Computed values

Bi4 Cs1 Hf3 Te1 (P6/mmm), spin-orbit: if heavy | Ziman's formula (on r2SCAN's electron-phonon coupling, with PBEsol's spin-orbit correction) | (1/ρ)(dρ/dT) of the phonon-limited resistivity at room temperature in r2SCAN with any SOC correction 0.342 % per K
Al8 Cu4 Sm1 (I4/mmm) | DFT-r2SCAN | formation energy per atom -0.35 eV atom⁻¹
Mg4 S3 Se3 Zn2 (P3m1) | DFT-PBEsol | formation energy per atom -1.11 eV atom⁻¹
Ag1 Mg1 Zr2 (P4/mmm) | DFT-r2SCAN | maximum local magnetic moment 0.41 μ_B | saturation magnetisation μ_0M_s 0.00 T | modulus of the electron spin polarization P(E_F) 0.00 % | energy of the lowest non-ferromagnetic order relative to the ferromagnetic state -21 meV per magnetic atom
As4 Hf1 Sc2 Y1 (P2/m) | DFT-r2SCAN | electronic density of states N(E_F) with SO coupling 0.22 per eV per atom
CdAgGaSe2S (P1), on the lattice of MgAgGaSe2S | DFT-r2SCAN | calculated electronic band gap 0.63 eV
Ir3 O1 Ta5 (P63/mcm) | DFT-r2SCAN | formation energy per atom -0.93 eV atom⁻¹
Nb1 P1 Tc1 (Pnma) | DFT-r2SCAN | real part of the dielectric constant at a wavelength of 633 nm 8.3 | optical dielectric constant (imaginary part, 633 nm) 27